brownmillerite-type Sr2In2O5 by r2SCAN+rVV10 => net moment per formula unit 0.00 μB
AgMnVO4 [Pc] by r²SCAN => net magnetic moment 0.00 μB/formula unit
Ra2SbI [Fm-3m] by HSEsol => net moment per formula unit 0.00 μB
NaIn5S8 [F-43m] by r2SCAN+rVV10 => magnetic moment 0.00 μB/formula unit
UCo [I213] by r²SCAN => total spin moment 0.00 μB/formula unit
zirconium gallium silicide (ZrGa2Si) [Cmcm] by r²SCAN => magnetic moment per formula unit 0.00 μB
intermetallic BaSrGa3 [Cmcm] by r²SCAN => net magnetic moment per formula unit 0.00 μB
LuTi8Nb8Sb7O48 [P1] by r2SCANh => magnetic moment 0.00 μB/formula unit
manganese nickel arsenide (MnNi4As2) [P-42_1m] by r²SCAN => total magnetic moment 0.00 μB per formula unit
intermetallic Fe5Ni4 [I4/mmm] by r²SCAN => total spin moment per formula unit 16.97 μB
Heusler MnPd2Ge by GGA-PBEsol => total spin moment 4.06 μB/formula unit
intermetallic Co8Al [I4/mmm] by r²SCAN => total spin moment per formula unit 13.73 μB
lutetium aluminum oxide (LuAlO3) [P6_3/mmc] by r²SCAN => magnetic moment per formula unit 0.00 μB
titanium molybdenum iron arsenide (TiMoFe2As4) [Pm] by r²SCAN (remark: another spin order may be lower) => total spin moment per formula unit 5.54 μB
intermetallic HfMnFe4 [F-43m] by r²SCAN => total magnetic moment 11.51 μB per formula unit
mercury tungsten selenide (Hg3W8Se16) [P-3m1] by r2SCAN+rVV10 => magnetic moment 0.00 μB/formula unit
scandium beryllium boride (Sc4BeB6) [Cmmm] by r²SCAN => magnetic moment 0.00 μB per formula unit
intermetallic LaAg2In [Fm-3m] by GGA-PBEsol => net moment per formula unit 0.00 μB
lithium magnesium mercury arsenide (Li4Mg3HgAs4) [P-43m] by GGA-PBEsol => net moment 0.00 μB per formula unit
AuCr7N16 [Amm2] by r²SCAN => net moment 2.07 μB/formula unit
calcium silver thallium phosphide (Ca3Ag3TlP2) [P-62m] by GGA-PBEsol => magnetic moment per formula unit 0.00 μB
potassium cadmium phosphide (KCdP) [P6_3/mmc] by r²SCAN => total spin moment per formula unit 0.00 μB
calcium iron oxide (Ca2FeO3) [Immm] by vdW-DF2 (remark: another spin order may be lower) => net magnetic moment 2.01 μB/formula unit
VPt3 [Pm-3m] by PBEsol+SOC => magnetic moment 1.27 μB per formula unit
calcium chromium oxide (CaCrO3) [Pm-3m] by optB88-vdW (remark: not the ground state) => total spin moment 1.96 μB per formula unit
TaMnNi5Rh [Pmmm] by DFT-LDA (remark: another spin order may be lower) => net moment 4.04 μB/formula unit
iridium palladium phosphide (Ir3PdP) [I4/mmm] by r²SCAN => magnetic moment 0.00 μB per formula unit
intermetallic CoPt3Ni3 [Imm2] by r²SCAN (remark: another spin order may be lower) => net magnetic moment 5.59 μB/formula unit
tetragonal TmAgTe2 by GGA-PBEsol (remark: other calculations of this phase find no net moment) => total spin moment 1.71 μB per formula unit
Co21Al2B6 [Fm-3m] by r²SCAN => magnetic moment 26.04 μB per formula unit
TiNbCl [P-3m1] by vdW-DF-cx => net magnetic moment per formula unit 0.00 μB
Sc2Ni2Sb [P4/mbm] by r²SCAN => net moment 0.00 μB per formula unit